Simulation summary

crystal & space group & theory & result \\
\hline
Ra2BiTaO6 & R-3 & r2SCAN meta-GGA & m_n* parallel to the (001) plane 0.76 m_0; effective electron mass in the c direction 0.79 m_0 \\
FrRbAu4P2 & I-4m2 & r2SCAN+rVV10 & ΔE(VB1–VB2) 0.00 eV \\